First-principles data

At the PET-OMAD-S (machine-learned potential) level, ordered Ga0.5Al0.5Sb (space group P3m1) shows a unit cell volume of 115.3 Å³, a number of atoms in the cell of 4 and a volume per atom of 28.82 Å³.

According to r²SCAN+U, LiV2O5 (space group P21/m) has a unit cell volume of 176.8 Å³, a number of atoms in the cell of 16 and a volume per atom of 11.05 Å³.

At the r2SCAN level, Gd7InNb8O32 (space group C2) shows a unit cell volume of 1205 Å³ and a number of formula units Z of 2.

At the r2SCAN level, YSc3B8 (space group P6/mmm) shows a unit cell volume (12 atoms) of 126.5 Å³ and a volume per atom of 10.54 Å³.

At the MACE-MPA-0 (machine-learned potential) level, BaCu (space group P63/mmc) shows a unit cell volume of 296.2 Å³, a number of formula units Z of 4 and a volume per atom of 37.03 Å³.

According to SevenNet-0 (machine-learned potential), ReRu3 (space group P63/mmc) has a unit cell volume (Z = 2) of 113.5 Å³.

According to PBEsol, Mo3TlTe3 (space group P63/m) has a unit cell volume of 350.5 Å³ and a number of atoms in the cell of 14.

At the r²SCAN+D3(BJ) level, In2Sb2Te5Se (space group Pm) shows a unit cell volume of 310.2 Å³ and a number of formula units Z of 1.

At the PBEsol+D3(BJ) level, Ba (space group P6/mmm) shows a unit cell volume of 51.23 Å³, a number of atoms in the cell of 1 and a volume per atom of 51.23 Å³.

At the PBEsol level, NaLiTaNbO6 (space group C2) shows a unit cell volume of 257.8 Å³ and a number of formula units Z of 2.

At the r2SCAN level, CdTaNi2 (space group P4/mmm) shows a unit cell volume (Z = 1) of 59.50 Å³.

According to r²SCAN+SOC, CdZn2Ga (space group P4/mmm) has a unit cell volume (4 atoms) of 70.84 Å³.

According to r2SCAN, YRu2GeSi (space group I4mm) has a unit cell volume of 170.6 Å³ and a number of atoms in the cell of 10.

At the PBE level, delafossite ScCuO2 (space group R-3m) shows a unit cell volume (hexagonal axes) of 156.5 Å³ and a number of formula units Z of 3.

At the PBE+U level, EuPr2Se4 (space group I-42d) shows a unit cell volume of 748.2 Å³, a number of atoms in the cell of 28 and a volume per atom of 26.72 Å³.

According to rVV10, HfTiPt2Se6Te2 (space group P1) (remark: doubtful: it relaxed to a cell whose proportions differ from the given one's by over 8%) has a unit cell volume of 300.7 Å³ and a number of formula units Z of 1.

At the PET-OMAD-S (machine-learned potential) level, Hf2Nb2C3N (space group Pmmm) shows a unit cell volume (Z = 1) of 91.72 Å³.

At the r2SCAN level, Ca2Rh3Si5 (space group C2/c) shows a unit cell volume of 657.2 Å³ and a number of formula units Z of 4.

At the revTPSS level, hcp Cd (space group P63/mmc) shows a unit cell volume of 41.58 Å³ and a number of atoms in the cell of 2.

At the MACE-MPA-0 (machine-learned potential) level, NiAs-type AlP (space group P63/mmc) shows a unit cell volume of 64.80 Å³, a number of atoms in the cell of 4 and a volume per atom of 16.20 Å³.

At the HISS level, Mo2Rh (space group Fd-3m) shows a unit cell volume (Z = 8) of 364.1 Å³ and a volume per atom of 15.17 Å³.

According to HSE12s, MoIr (space group P4/mmm) has a unit cell volume of 28.81 Å³ and a number of atoms in the cell of 2.

At the r2SCAN level, NpCl3 (space group P63/m) shows a unit cell volume (8 atoms) of 206.5 Å³.

According to PBEsol, Cu2ZrSTe2 (space group C2/m) has a unit cell volume of 540.1 Å³ and a number of atoms in the cell of 24.